formula & space group & case & theory & remark & result \\
\hline
MgPt$_3$O$_6$ & Cmmm & $\mathrm{F_{O}}$ defect, Wyckoff 4j, x = 0, y = 0.15, z = 0.5 & r2SCAN with HSE06 band edges & further charges may be stable & transition level ε(1-/1+) measured from the VBM 0.58 eV; transition level ε(1-/1+) measured down from the CBM 0.75 eV \\
Ga$_4$Al$_2$PSb$_5$ & P3m1 & - & HSE06 & - & calculated electronic band gap 0.5 eV \\
Cs2Hg2ThI6 & C2/m & - & r2SCAN+rVV10 & - & ΔE$_f$ -1.2 eV atom⁻¹ \\
cubic HoAs(100) on top of cubic RuSi(100) & - & - & r2SCAN+rVV10 & - & d$_{min}$ (film–substrate) 2.42 angstrom; dipole-induced potential shift at the interface -0.63 eV \\
Gd$_3$ScO$_6$ & Cmc2$_1$ & temp. 300 K & r2SCAN & - & third-order force as a percentage of the second-order force for classical thermal displacements 15; 100 × τ$_{4ph}$⁻¹/τ$_{total}$⁻¹ for heat-carrying modes 7; percentage of lattice thermal conductivity from wave-like tunnelling 10 \\
BaSrAu2Si2 & P-6m2 & 4 + 4 superlattice & r2SCAN & - & ΔE$_f$ -0.7 eV atom⁻¹ \\
cubic NaF(100)/tetragonal KInTe$_2$(211) heterostructure & - & - & r2SCAN+rVV10 with HSE06 band edges & - & VBO (NaF relative to KInTe$_2$) -4.28 eV; CBO (NaF relative to KInTe$_2$) 2.95 eV \\
YPt$_2$Ge & Pnma & $\mathrm{In_{Ge}}$ defect, site fraction 1/8 & r2SCAN & - & a 7.355 angstrom; b lattice parameter 7.074 angstrom; lattice constant c 5.696 angstrom; mean dopant–neighbour distance over the 9 closest atoms 2.836 angstrom; volumetric strain based on volume per atom 1.628 % \\
HfTiNbRh & P4mm & - & r2SCAN & - & reflectance dip wavelength 420 nm; reflectivity at the bottom of the spectral dip 48 % \\
Y$_2$Cu$_3$AgGa$_4$ & P-4m2 & - & r2SCAN & - & Y 4d orbital occupancy per atom 2.1; occupied Y 4d band center relative to the Fermi level -2.26 eV; Cu 3d orbital occupancy per atom 9.7; occupied Cu 3d band center relative to the Fermi level -3.41 eV; Ag 4d orbital occupancy per atom 9.7; occupied Ag 4d band center relative to the Fermi level -5.49 eV \\
NaMoO$_2$ & R-3m & - & r2SCAN+U & - & max. atomic moment 1.76 μB; net magnetization 0.00 T; E(lowest non-FM order) − E(FM) -120.9 meV per magnetic atom \\
Hf$_6$Nb$_{43}$Ge$_{23}$ & Pm & - & r2SCAN & - & ΔE$_f$ -0.5 eV atom⁻¹ \\
BaSrTi2O6 & Fm-3m & - & rev-vdW-DF2 & - & a 7.912 angstrom \\
NbFe4Au & F-43m & - & r2SCAN & - & average Bader charge of Nb 1.13 e; average Bader charge of Fe -0.05 e; average Bader charge of Au -0.94 e \\
LiSr$_2$CuAs$_2$ & P-6m2 & - & r2SCAN & - & average Bader charge of Li 0.84 e; average Bader charge of Sr 1.41 e; average Bader charge of Cu -0.10 e; average Bader charge of As -1.78 e \\
Ti3Pd2Cu2As4 & Pm & - & r2SCAN & - & minimum copper–arsenic bond distance d$_{min}$ 2.36 angstrom; minimum palladium–arsenic bond distance d$_{min}$ 2.44 angstrom; minimum titanium–arsenic bond distance d$_{min}$ 2.52 angstrom \\
VFe5Al2 & I4/mmm & - & r2SCAN+SOC & - & total spin magnetisation (μ₀M_spin) 1.26 T \\
MgRu$_6$As$_4$ & P-6m2 & - & r2SCAN & - & ΔE$_f$ -0.3 eV atom⁻¹ \\
CsLiGeF$_6$ & P312 & +3% biaxial strain parallel to (0001) & HSE06 & - & lowest ω$_{opt}$(Γ) (< 0 if imaginary) 40.59 cm^-1 \\
Ca$_2$PdPt$_2$ & Immm & - & r2SCAN & - & calculated electronic band gap 0.0 eV \\
2H-BaNiO3 & P63/mmc & +1.5% biaxial strain in the (10-10) plane, other dimensions held & HSE06 & - & calculated smallest direct gap 3.191 eV \\
ordered Cs$_{1.5}$Rb$_{0.5}$NaBi & P3m1 & - & r2SCAN+rVV10 & - & ΔE$_f$ -0.5 eV atom⁻¹ \\
BaTi$_2$O$_5$ & Pnma & gap: HSE06, wavelength: 589, thickness: 500 & r2SCAN with independent particles and HSE06's gap, where absorption reaches 1 per μm & by direct transitions alone, 0.31 eV above the indirect gap & photon energy at which the absorption coefficient reaches 1 μm⁻¹ 4.85 eV \\
UPu$_2$HfN$_4$ & P2/m & - & r2SCAN & - & DOS at the Fermi level (SOC included) 0.54 per eV per atom \\
FeAl & Cmcm & - & PBEsol & - & magnetic moment 0.8 μB per atom \\
CsNaTe & P4/nmm & $\mathrm{Tm_{Na}}$ defect & r2SCAN+rVV10 with HSE06 band edges & further charges may be stable & ZPL for capture of a valence-band hole (initial charge state +1) 1.92 eV; Franck-Condon shift d$_{FC}$ for capture of a hole by a center of charge +1 0.34 eV; mean phonon energy ħω for hole capture at q = +1 13 meV; lower bound on the electron–phonon coupling strength (Huang–Rhys S) for hole capture at defect charge +1 26.1; crossing-point barrier for nonradiative multiphonon hole capture by the center in charge state +1 1.86 eV; luminescence peak if a centre of charge +1 captures a hole radiatively 1.59 eV \\
Ti$_3$Mn$_2$Ru & P4/mmm & - & r2SCAN & - & Ti 3d orbital occupancy per atom 2.9; occupied Ti 3d band center relative to the Fermi level -1.97 eV; Mn 3d orbital occupancy per atom 5.9; occupied Mn 3d band center relative to the Fermi level -1.94 eV; Ru 4d orbital occupancy per atom 7.4; occupied Ru 4d band center relative to the Fermi level -2.82 eV \\
SrMgAg2Ga2 & P-3m1 & (10-10) surface, 11.6 Å film & AM05 & - & average DOS within approximately ±0.2 eV of the Fermi level 0.525 states/eV per atom \\
Li$_5$Pd$_6$Ge & Cmmm & - & r2SCAN & - & ε$_2$ at 3 eV excluding the intraband (Drude) term 8.6; ε$_2$ at 5 eV excluding the intraband (Drude) term 4.0 \\
ZrPdSn & P6$_3$mc & - & r2SCAN & doubtful & resistivity ρ at 300 K 51 μΩ-cm \\
Sr2VN3 & C2/c & (001) surface, 18.3 Å film & HISS+SOC & - & surface electron affinity 1.6 eV \\
LaZn11Ga & C2/m & - & r2SCAN & - & incompressibility 86 GPa \\